Simulation summary

DFT-r2SCAN run on Ba3Mn2RuO9 (R3m, rhombohedral) finished: volume of the unit cell (hexagonal axes, 45 atoms) = 598.5 Å³
DFT-PBEsol run on barium antimonate (P-31m, trigonal) finished: volume of the unit cell (9 atoms) = 143.0 Å³